First-principles data

[r2SCAN meta-GGA] CaY2SnC (P4/mmm, #123): energy above hull (E_hull) = 22 meV per atom, cohesion energy = 4.93 eV atom⁻¹, electronic DOS g(EF) = 0.09 per eV per atom, bare linear specific-heat coefficient γb = 1.00 mJ/(mol K²), crystallographic density Dx = 4.87 g cm⁻³, E_form (SOC) = -0.690 eV atom⁻¹
[r2SCAN meta-GGA] Ta8Mo (I4/mmm, #139): energy above hull (E_hull) = 17 meV per atom, cohesion energy = 7.74 eV atom⁻¹, electronic DOS g(EF) = 1.11 per eV per atom, bare linear specific-heat coefficient γb = 23.58 mJ/(mol K²), crystallographic density Dx = 16.06 g cm⁻³, E_form (SOC) = -0.046 eV atom⁻¹
[r2SCAN meta-GGA] Ti2V2Ga (C2/m, #12): energy above hull (E_hull) = 89 meV per atom, cohesion energy = 4.50 eV atom⁻¹, electronic DOS g(EF) = 0.62 per eV per atom, bare linear specific-heat coefficient γb = 7.35 mJ/(mol K²), crystallographic density Dx = 5.78 g cm⁻³
[r2SCAN meta-GGA] ordered BaPd3In0.5Al0.5 (C2/m, #12): energy above hull (E_hull) = 90 meV per atom, cohesion energy = 4.10 eV atom⁻¹, electronic DOS g(EF) = 0.28 per eV per atom, bare linear specific-heat coefficient γb = 3.35 mJ/(mol K²), crystallographic density Dx = 7.66 g cm⁻³